Simulation summary

r2SCAN+rVV10 predicts that K4(O2)F2 (space group Cmmm) has a magnetic moment per formula unit of 0.00 μB. r2SCANh gives Cu5GaSe8Si2 (space group P1) a net magnetic moment of 0.00 μB per formula unit. DFT (LDA) predicts that K2AuCoO4 (space group Pm) has a net moment per formula unit of 0.00 μB. r2SCAN+rVV10 predicts that Ba2KO (space group Cmme) has a M_tot per f.u. of 0.00 μB. MS0 predicts that Ce6MgSn (space group P4/mmm) (remark: another spin order may be lower) has a total magnetic moment of 8.17 μB per formula unit. r2SCAN+rVV10 predicts that Ba2CuPd (space group R3m) has a net magnetic moment of 0.00 μB/formula unit. DFT (r2SCAN) predicts that ilmenite NaNbO3 has a total spin moment of 0.00 μB per formula unit. DFT (r2SCAN) gives KS2Y (space group R-3m) a total magnetic moment of 0.00 μB/formula unit. DFT (r2SCAN) gives Al2Ni2Si (space group P-3m1) a net magnetic moment of 0.00 μB/formula unit. DFT (r2SCAN) predicts that ZrCr6P4 (space group P-6m2) has a total moment μ_tot of 0.72 μB per formula unit. DFT-PBE predicts that BI3Mg3O3 (space group P-1) has a net magnetic moment of 0.00 μB/formula unit. DFT (r2SCAN) predicts that AsCdPSi (space group I2_12_12_1) has a net moment per formula unit of 0.00 μB. DFT-PBE gives Fe2NiPt (space group Cmmm) (remark: another spin order may be lower) a total moment μ_tot of 6.51 μB per formula unit. r2SCAN+U+rVV10 predicts that O1-CoO2 (remark: the magnetic order is undecided) has a magnetic moment of 0.00 μB/formula unit. DFT (r2SCAN) predicts that CoSiZr (space group Pnma) (remark: the magnetic order is undecided) has a total spin moment per formula unit of 0.8 μB. DFT (r2SCAN) predicts that BrC4Hf2NSc4 (space group P-3m1) has a magnetic moment of 0.00 μB/formula unit.